{"compound": "Sc3V2Si3", "space_group": "P63/mcm, No. 193", "method": "r2SCAN", "energy above the convex hull [meV/atom]": 25, "cohesive energy per atom [eV/atom]": 5.15, "D(E_F) [per eV per atom]": 0.29, "Sommerfeld parameter γ from the bare DOS at E_F [mJ/(mol K²)]": 5.44, "crystallographic density D_x [g/cm^3]": 4.00}
{"compound": "BaLa3Se4", "space_group": "Cmmm, No. 65", "method": "r2SCAN+rVV10", "energy above the convex hull [meV/atom]": 38, "cohesive energy per atom [eV/atom]": 5.48, "D(E_F) [per eV per atom]": 0.48, "Sommerfeld parameter γ from the bare DOS at E_F [mJ/(mol K²)]": 9.04, "crystallographic density D_x [g/cm^3]": 6.09}
{"compound": "CaY2Rh9", "space_group": "R-3m, No. 166", "method": "r2SCAN", "energy above the convex hull [meV/atom]": 14, "cohesive energy per atom [eV/atom]": 5.44, "D(E_F) [per eV per atom]": 0.98, "Sommerfeld parameter γ from the bare DOS at E_F [mJ/(mol K²)]": 27.6, "crystallographic density D_x [g/cm^3]": 9.23}
{"compound": "BiIn3Te4", "space_group": "I4/mmm, No. 139", "method": "r2SCAN+rVV10", "energy above the convex hull [meV/atom]": 65, "cohesive energy per atom [eV/atom]": 2.88, "D(E_F) [per eV per atom]": 0.59, "Sommerfeld parameter γ from the bare DOS at E_F [mJ/(mol K²)]": 11.20, "crystallographic density D_x [g/cm^3]": 7.13, "formation energy E_f calculated with spin–orbit coupling (SOC) [eV/atom]": -0.321}
{"compound": "La6C2NSe3", "space_group": "C2/m", "method": "r2SCAN", "energy above the convex hull [meV/atom]": 28, "cohesive energy per atom [eV/atom]": 5.73, "D(E_F) [per eV per atom]": 0.23, "Sommerfeld parameter γ from the bare DOS at E_F [mJ/(mol K²)]": 6.5, "crystallographic density D_x [g/cm^3]": 6.33}
{"compound": "LaIrIn4Ga", "space_group": "P4/mmm", "method": "r2SCAN", "energy above the convex hull [meV/atom]": 54, "cohesive energy per atom [eV/atom]": 3.86, "D(E_F) [per eV per atom]": 0.32, "Sommerfeld parameter γ from the bare DOS at E_F [mJ/(mol K²)]": 5.32, "crystallographic density D_x [g/cm^3]": 8.70, "formation energy E_f calculated with spin–orbit coupling (SOC) [eV/atom]": -0.503}
{"compound": "LaNi2AsP", "space_group": "P4/nmm, No. 129", "method": "r2SCAN", "energy above the convex hull [meV/atom]": 70, "cohesive energy per atom [eV/atom]": 4.88, "D(E_F) [per eV per atom]": 0.37, "Sommerfeld parameter γ from the bare DOS at E_F [mJ/(mol K²)]": 4.40, "crystallographic density D_x [g/cm^3]": 7.44}
{"compound": "ZrPdAuAl", "space_group": "P63mc, No. 186", "method": "r2SCAN", "energy above the convex hull [meV/atom]": 46, "cohesive energy per atom [eV/atom]": 4.96, "D(E_F) [per eV per atom]": 0.63, "Sommerfeld parameter γ from the bare DOS at E_F [mJ/(mol K²)]": 5.96, "crystallographic density D_x [g/cm^3]": 9.89, "formation energy E_f calculated with spin–orbit coupling (SOC) [eV/atom]": -0.785}
{"compound": "MgMnSb", "space_group": "Pnma, No. 62", "method": "r2SCAN", "energy above the convex hull [meV/atom]": 62, "cohesive energy per atom [eV/atom]": 2.78, "D(E_F) [per eV per atom]": 0.46, "Sommerfeld parameter γ from the bare DOS at E_F [mJ/(mol K²)]": 3.27, "crystallographic density D_x [g/cm^3]": 5.29, "formation energy E_f calculated with spin–orbit coupling (SOC) [eV/atom]": -0.283}
{"compound": "CaSc3Ni8", "space_group": "R3m, No. 160", "method": "r2SCAN", "energy above the convex hull [meV/atom]": 20, "cohesive energy per atom [eV/atom]": 4.66, "D(E_F) [per eV per atom]": 0.61, "Sommerfeld parameter γ from the bare DOS at E_F [mJ/(mol K²)]": 17.3, "crystallographic density D_x [g/cm^3]": 6.49}
{"compound": "V3PdAu", "space_group": "I4mm, No. 107", "method": "r2SCAN", "energy above the convex hull [meV/atom]": 0.0, "cohesive energy per atom [eV/atom]": 4.49, "D(E_F) [per eV per atom]": 0.77, "Sommerfeld parameter γ from the bare DOS at E_F [mJ/(mol K²)]": 9.10, "crystallographic density D_x [g/cm^3]": 10.38, "formation energy E_f calculated with spin–orbit coupling (SOC) [eV/atom]": -0.194}
{"compound": "Rb2KAs2", "space_group": "C2/c, No. 15", "method": "r2SCAN+rVV10", "energy above the convex hull [meV/atom]": 65, "cohesive energy per atom [eV/atom]": 2.22, "D(E_F) [per eV per atom]": 0.64, "Sommerfeld parameter γ from the bare DOS at E_F [mJ/(mol K²)]": 7.55, "crystallographic density D_x [g/cm^3]": 3.29}
{"compound": "Sc2Rh5Sn", "space_group": "Pbam, No. 55", "method": "r2SCAN", "energy above the convex hull [meV/atom]": 0.0, "cohesive energy per atom [eV/atom]": 5.63, "D(E_F) [per eV per atom]": 0.70, "Sommerfeld parameter γ from the bare DOS at E_F [mJ/(mol K²)]": 13.28, "crystallographic density D_x [g/cm^3]": 9.63, "formation energy E_f calculated with spin–orbit coupling (SOC) [eV/atom]": -0.812}
{"compound": "Y2Mg", "space_group": "P4/mmm", "method": "r2SCAN", "energy above the convex hull [meV/atom]": 17, "cohesive energy per atom [eV/atom]": 3.37, "D(E_F) [per eV per atom]": 1.05, "Sommerfeld parameter γ from the bare DOS at E_F [mJ/(mol K²)]": 7.41, "crystallographic density D_x [g/cm^3]": 3.76}
{"compound": "LaNi4Al", "space_group": "Cmmm", "method": "r2SCAN", "energy above the convex hull [meV/atom]": 0.0, "cohesive energy per atom [eV/atom]": 4.77, "D(E_F) [per eV per atom]": 0.37, "Sommerfeld parameter γ from the bare DOS at E_F [mJ/(mol K²)]": 5.28, "crystallographic density D_x [g/cm^3]": 7.57}
{"compound": "ZrAuAl", "space_group": "P-6m2, No. 187", "method": "r2SCAN", "energy above the convex hull [meV/atom]": 8, "cohesive energy per atom [eV/atom]": 4.92, "D(E_F) [per eV per atom]": 0.49, "Sommerfeld parameter γ from the bare DOS at E_F [mJ/(mol K²)]": 3.48, "crystallographic density D_x [g/cm^3]": 9.45, "formation energy E_f calculated with spin–orbit coupling (SOC) [eV/atom]": -0.713}
{"compound": "V2MoPd", "space_group": "P4/nmm", "method": "r2SCAN", "energy above the convex hull [meV/atom]": 18, "cohesive energy per atom [eV/atom]": 4.95, "D(E_F) [per eV per atom]": 0.70, "Sommerfeld parameter γ from the bare DOS at E_F [mJ/(mol K²)]": 6.64, "crystallographic density D_x [g/cm^3]": 8.86}
{"compound": "Y2HfRh5B2", "space_group": "P4/mbm, No. 127", "method": "r2SCAN", "energy above the convex hull [meV/atom]": 6, "cohesive energy per atom [eV/atom]": 6.31, "D(E_F) [per eV per atom]": 0.23, "Sommerfeld parameter γ from the bare DOS at E_F [mJ/(mol K²)]": 5.4, "crystallographic density D_x [g/cm^3]": 9.92, "formation energy E_f calculated with spin–orbit coupling (SOC) [eV/atom]": -0.889}
{"compound": "LaMg6Zn4", "space_group": "P-6m2", "method": "r2SCAN", "energy above the convex hull [meV/atom]": 13, "cohesive energy per atom [eV/atom]": 2.01, "D(E_F) [per eV per atom]": 0.26, "Sommerfeld parameter γ from the bare DOS at E_F [mJ/(mol K²)]": 6.8, "crystallographic density D_x [g/cm^3]": 4.02}
{"compound": "La2Pd8Sb", "space_group": "Amm2, No. 38", "method": "r2SCAN", "energy above the convex hull [meV/atom]": 37, "cohesive energy per atom [eV/atom]": 4.64, "D(E_F) [per eV per atom]": 0.38, "Sommerfeld parameter γ from the bare DOS at E_F [mJ/(mol K²)]": 9.8, "crystallographic density D_x [g/cm^3]": 9.53, "formation energy E_f calculated with spin–orbit coupling (SOC) [eV/atom]": -0.712}
{"compound": "HfTa2Sb", "space_group": "Cmcm, No. 63", "method": "r2SCAN", "energy above the convex hull [meV/atom]": 0.0, "cohesive energy per atom [eV/atom]": 6.53, "D(E_F) [per eV per atom]": 0.47, "Sommerfeld parameter γ from the bare DOS at E_F [mJ/(mol K²)]": 4.44, "crystallographic density D_x [g/cm^3]": 13.82, "formation energy E_f calculated with spin–orbit coupling (SOC) [eV/atom]": -0.329}
{"compound": "MnAuInTe3", "space_group": "Pnma, No. 62", "method": "r2SCAN+rVV10", "energy above the convex hull [meV/atom]": 65, "cohesive energy per atom [eV/atom]": 3.22, "D(E_F) [per eV per atom]": 0.28, "Sommerfeld parameter γ from the bare DOS at E_F [mJ/(mol K²)]": 3.90, "crystallographic density D_x [g/cm^3]": 7.68, "formation energy E_f calculated with spin–orbit coupling (SOC) [eV/atom]": -0.313}
{"compound": "NbSe4", "space_group": "P4/mcc, No. 124", "method": "r2SCAN", "energy above the convex hull [meV/atom]": 49, "cohesive energy per atom [eV/atom]": 3.91, "D(E_F) [per eV per atom]": 0.23, "Sommerfeld parameter γ from the bare DOS at E_F [mJ/(mol K²)]": 2.70, "crystallographic density D_x [g/cm^3]": 5.95}
{"compound": "Cu2Au12Zn5", "space_group": "C2/m", "method": "r2SCAN", "energy above the convex hull [meV/atom]": 47, "cohesive energy per atom [eV/atom]": 3.07, "D(E_F) [per eV per atom]": 0.29, "Sommerfeld parameter γ from the bare DOS at E_F [mJ/(mol K²)]": 13.1, "crystallographic density D_x [g/cm^3]": 14.83, "formation energy E_f calculated with spin–orbit coupling (SOC) [eV/atom]": -0.117}
{"compound": "GeTeSe", "space_group": "C2/m", "method": "r2SCAN+rVV10", "energy above the convex hull [meV/atom]": 59, "cohesive energy per atom [eV/atom]": 3.20, "D(E_F) [per eV per atom]": 0.46, "Sommerfeld parameter γ from the bare DOS at E_F [mJ/(mol K²)]": 3.24, "crystallographic density D_x [g/cm^3]": 5.33, "formation energy E_f calculated with spin–orbit coupling (SOC) [eV/atom]": -0.114, "measured": "GeTeSe (α): density = 5.6 g/cm³"}
{"compound": "Cd2PbAs2", "space_group": "P-3m1, No. 164", "method": "r2SCAN+rVV10", "energy above the convex hull [meV/atom]": 0.0, "cohesive energy per atom [eV/atom]": 2.54, "D(E_F) [per eV per atom]": 0.009, "Sommerfeld parameter γ from the bare DOS at E_F [mJ/(mol K²)]": 0.10, "crystallographic density D_x [g/cm^3]": 7.74, "formation energy E_f calculated with spin–orbit coupling (SOC) [eV/atom]": -0.131}
{"compound": "Cu5Sn", "space_group": "F-43m, No. 216", "method": "r2SCAN", "energy above the convex hull [meV/atom]": 89, "cohesive energy per atom [eV/atom]": 3.70, "D(E_F) [per eV per atom]": 0.41, "Sommerfeld parameter γ from the bare DOS at E_F [mJ/(mol K²)]": 5.76, "crystallographic density D_x [g/cm^3]": 9.04, "formation energy E_f calculated with spin–orbit coupling (SOC) [eV/atom]": 0.091}
{"compound": "CaLa3N4", "space_group": "Pm-3m", "method": "r2SCAN", "energy above the convex hull [meV/atom]": 72, "cohesive energy per atom [eV/atom]": 5.42, "D(E_F) [per eV per atom]": 0.50, "Sommerfeld parameter γ from the bare DOS at E_F [mJ/(mol K²)]": 9.44, "crystallographic density D_x [g/cm^3]": 6.03}
{"compound": "La2NiSn2", "space_group": "C2/m, No. 12", "method": "r2SCAN", "energy above the convex hull [meV/atom]": 31, "cohesive energy per atom [eV/atom]": 4.54, "D(E_F) [per eV per atom]": 0.57, "Sommerfeld parameter γ from the bare DOS at E_F [mJ/(mol K²)]": 6.70, "crystallographic density D_x [g/cm^3]": 6.92, "formation energy E_f calculated with spin–orbit coupling (SOC) [eV/atom]": -0.735}
{"compound": "MgZrRh4Zn2", "space_group": "P4/mmm, No. 123", "method": "r2SCAN", "energy above the convex hull [meV/atom]": 0.0, "cohesive energy per atom [eV/atom]": 4.70, "D(E_F) [per eV per atom]": 0.35, "Sommerfeld parameter γ from the bare DOS at E_F [mJ/(mol K²)]": 6.64, "crystallographic density D_x [g/cm^3]": 9.35}
{"compound": "Hf6FeTe2", "space_group": "P-62m", "method": "r2SCAN", "energy above the convex hull [meV/atom]": 28, "cohesive energy per atom [eV/atom]": 5.67, "D(E_F) [per eV per atom]": 0.50, "Sommerfeld parameter γ from the bare DOS at E_F [mJ/(mol K²)]": 10.62, "crystallographic density D_x [g/cm^3]": 12.51, "formation energy E_f calculated with spin–orbit coupling (SOC) [eV/atom]": -0.401}
{"compound": "Ga3Sn2", "space_group": "R-3m, No. 166", "method": "r2SCAN", "energy above the convex hull [meV/atom]": 144, "cohesive energy per atom [eV/atom]": 2.86, "D(E_F) [per eV per atom]": 0.45, "Sommerfeld parameter γ from the bare DOS at E_F [mJ/(mol K²)]": 5.35, "crystallographic density D_x [g/cm^3]": 6.59, "formation energy E_f calculated with spin–orbit coupling (SOC) [eV/atom]": 0.145}